Simulation summary

In3Mg4 (P6_3/m), (0001) slab, slab thickness = 13.2 Å; PET-OMat-S (machine-learned potential); surface energy 0.37 J/m²
K3SbS3 (P2_13), (111) slab; r2SCAN+rVV10; surface energy 0.40 J/m²
Sr2TlCl5 (P2_1/c), (101) slab; r2SCAN+rVV10; surface energy 0.40 J/m²
TaSn8Ti2GaO16 (C222), (100) slab; r2SCAN+U; surface energy 0.28 J/m²
SnWO4 (Pnma), (102) surface; r2SCAN; surface energy 0.16 J/m²
GaNbHf2 (P4/mmm), (110) slab, slab thickness = 9.7 Å; r2SCAN; surface energy 1.93 J/m²
HgLiAsO4 (I-4), (101) slab; r2SCAN (remark: may be polar); surface energy 0.47 J/m²
BaYAlTiO6 (Pc), (100) surface; r2SCAN (remark: may be polar); surface energy 1.15 J/m²
MoNbKO6 (P4bm), (210) slab; PBEsol; surface energy 0.66 J/m²
Pd6Ra9O2 (R-3), (3-1-21) slab; r2SCAN; surface energy 0.42 J/m²
Zr5ZnSn3 (P63/mcm), (10-10) surface; r2SCAN; surface energy 1.44 J/m²
BiSrBaAt (R3m), (11-20) slab, slab thickness = 10.0 Å; PBEsol; surface energy 0.49 J/m²